First-principles data

| formula | space group | case | method | result | lab value |
|---|---|---|---|---|---|
| silver chromium oxide (AgCr₃O₈) | C2/m | - | r2SCAN+U | elastic constant C44 26.1 GPa; elastic constant C55 31.2 GPa; elastic constant C66 33.4 GPa; elastic constant C15 16.8 GPa; elastic constant C25 10.7 GPa; elastic constant C35 14.3 GPa | - |
| (011̄2) intermetallic Y₃Cu₂Al₇ surface | R3̄m | - | r2SCAN | workfunction 3.79 eV | - |
| zirconium boride (ZrB) | Pnma | - | r2SCAN | avg. Bader vol. (Zr) 14.5 Å³; avg. Bader vol. (B) 12.7 Å³ | - |
| Mg5Pt10Si16 | F-43m | - | r2SCAN | Fermi-level DOS including spin-orbit effects 0.16 per eV per atom; atomisation energy per atom including spin-orbit effects 4.94 eV atom⁻¹ | - |
| C4H9CaCl2N3O11 | P-1 | - | r2SCAN+rVV10 | formation energy -0.64 eV atom⁻¹ | - |
| niobium nickel palladium antimonide (Nb₈Ni₂PdSb₄) | I4̄2m | - | r2SCAN | interband ε2 at 3 eV 18; interband ε2 at 5 eV 12 | - |
| zinc-blende ZnSe | - | - | HSE06 | calculated band gap 2.33 eV | band gap 2.7 eV (zincblende, 298 K) |
| BaSr₂AlO₄F | I4/mcm | S at the F position (S_F) | r2SCAN with HSE06 band edges | 0–0 transition energy for electron capture starting from charge state 0 5.09 eV; dFC (electron capture, initial charge state 0) 0.76 eV; mean phonon energy of the q → q − 1 electron-capture transition with q = 0 47 meV; HR factor S, lower limit (e⁻ capture, charge state 0) 16.1; configuration-coordinate crossing-point barrier for electron capture by the 0 charge state 6.17 eV; emission peak energy for radiative electron capture in charge state 0 4.33 eV | - |
| CeYCl3 | C2/m | - | r2SCAN+U shifted to the HSE06 gap | calculated absorption threshold measured from the band-gap energy 0.09 eV; threshold energy for direct absorption of 10 per micrometer 1.27 eV; linear absorption coefficient (direct transitions, 589 nm) 37 per μm; ideal PCE at 0.5 μm absorber thickness (direct transitions only) 30.5 % | - |
| Sr2PdAuIn4 | Amm2 | (001) surface, ending in Sr over 2 In and Pd and, on the other side, ending in Sr over 2 In and Au | r2SCAN | mean surface energy γ 0.63 J/m^2; isotropic part of the mean tensile surface stress 0.4 N/m | - |
| M-YTaO₄ | - | - | r2SCAN | elastic constant C44 66.2 GPa; elastic constant C55 95.7 GPa; elastic constant C66 67.3 GPa; elastic constant C15 10.9 GPa; elastic constant C25 -6.4 GPa; elastic constant C35 -23.3 GPa | - |
| scandium molybdenum carbide (ScMo₂C₃) | P6₃/mmc | spin-orbit: if heavy | r2SCAN with the coupling to phonons | electronic heat capacity coefficient calculated with r2SCAN, after any correction for spin-orbit interaction 9.40 mJ/(mol K²) | - |